First-principles data

Within r2SCAN+U, Ba3CoSn2O9 in P-3m1 is found to have a splitting between the top valence band and the next same-spin band of 0.00 eV. Within r2SCAN+rVV10, K2Ag2NpTe4 in C2/m is found to have a splitting between the top valence band and the next same-spin band of 0.41 eV. GdTbZn2As2O2 in P4mm was studied in DFT-r2SCAN, where its splitting between the top valence band and the next same-spin band equals 0.00 eV. Within r2SCAN+U, Ca3MnO4 in Pmmm is found to have a splitting between the top valence band and the next same-spin band of 0.24 eV.